Simulation summary

Crystal	Symmetry	System	Method	Remark	Result
Al5O7(OH)	P6_3mc	-	r²SCAN	-	basal-plane hole effective mass 4.2 m_0; effective hole mass along the crystallographic c axis 2.2 m_0
P6/mmm AlB2(10-11) on P213 ZrOS(110)	-	-	r2SCAN+rVV10	-	shortest film–substrate distance 1.83 Å; interface dipole -0.18 eV
Ba2Ti7O16	R-3	-	r²SCAN	-	modulus of elasticity in shear 62.9 GPa; elastic modulus 171 GPa; Poisson ratio 0.36; volumetric mass density 5.16 g cm⁻³; inverse volume compressibility 202 GPa; elastic anisotropy (universal index) 3.9
FePt4	I4/m	-	r²SCAN	-	lightness (L*) 86; redness (a*) 1; yellowness (b*) 2; C* 2
Ta3Nb5Pt2	Amm2	+3.6% shear strain between [010] and [100]	HSE06	-	calculated band-gap energy 0.0 eV
grossular garnet Ca3Al2Si3O12	-	N incorporated on the O sublattice	r2SCAN with HSE06 band edges	-	luminescence band width at 300 K for capture of an electron by the defect with charge 0 0.80 eV
SrY4Si3O13	P6_3	-	r²SCAN	has imaginary modes	electronic contribution to the dielectric constant 3.39; real part of the refractive index 1.84; double refraction 0.016; sub-gap reflectivity R 0.087; high-frequency polarizability α∞ 27.7 Å³ per formula unit; highest LO frequency of the IR-active modes 1017 cm-1
alpha-quartz BeF2	P3121	-	r²SCAN	-	mean force-constant self-term for Be 300 N/m; mean force-constant self-term for F 190 N/m
4H-SiC	-	C–B complex (C_i–B_Si)	r²SCAN	-	ε(+/0) − Ev 1.38 eV; ε(0/-) − Ev 2.33 eV
BaGdCuSeS2	Cmcm	-	r2SCAN+rVV10	-	effective mass of electrons along the crystallographic a axis 0.41 m_0; me*[001] 1.0 m_0; electron effective mass along [010] 1.1 m_0
NiSnTe	Pca2_1	-	r²SCAN	-	Drude plasma energy ħΩ_p 1.57 eV; RMS Fermi velocity 3.01 ×10⁵ m/s; product of electrical resistivity ρ and carrier mean free path λ 64.3 ×10⁻¹⁶ Ω m²; ωp,min 1.26 eV; plasma frequency along the direction where it is highest 1.77 eV; electrical resistivity times electron mean free path (ρ·λ) for transport along the best axis 51.5 ×10⁻¹⁶ Ω m²
KPuH2Br8	P-1	-	HSE06	-	calculated minimum direct energy gap 1.57 eV